[PET-OMAD-S (machine-learned potential)] Sr (strontium) (Im-3m): cell volume V (2 atoms) = 102.1 Å³
[PET-OMAD-S+D3(BJ) (machine-learned potential)] K₄InTaCl₁₂ (R-3m): unit-cell volume (hexagonal axes) = 1390 Å³, number of atoms in the cell = 54
[r2SCAN+rVV10] AgCrO₃F (C2/m): volume of the unit cell (24 atoms) = 329.0 Å³
[MACE-MPA-0 (machine-learned potential)] LaAlOSe₂ (P4/nmm): unit cell volume (Z = 2) = 212.5 Å³, volume per atom = 21.25 Å³
[r2SCAN+rVV10] Tl3Sr2USe6 (C2/m): volume of the conventional unit cell (Z = 2) = 737.5 Å³
[r2SCAN meta-GGA] ordered YSn₀.₂₅Ge₀.₇₅ (Cm): volume of the unit cell (16 atoms) = 383.5 Å³
[r2SCAN+rVV10] SbSe₃ (C2): unit cell volume = 418.9 Å³, number of atoms in the cell = 16, volume per atom = 26.18 Å³
[r2SCAN meta-GGA] YPt₄Ga₂Al (R-3m): unit cell volume (hexagonal axes) = 405.1 Å³, number of atoms in the cell = 24
[r2SCAN+D3(BJ)] CaThBr₆ (Pmma): unit cell volume = 467.6 Å³, number of atoms in the cell = 16, volume per atom = 29.23 Å³
[r2SCAN+rVV10] Ba3Te2S (P-3m1): conventional cell volume (Z = 1) = 236.0 Å³
[r2SCAN meta-GGA] LaCuOS (P4/nmm): unit-cell volume = 134.8 Å³, number of formula units Z = 2
[SevenNet-l3i5 (machine-learned potential)] Ga7N3Sb2As2 (P1) (remark: doubtful: it relaxed to a cell whose proportions differ from the given one's by over 8%): unit cell volume = 270.8 Å³, number of atoms in the cell = 14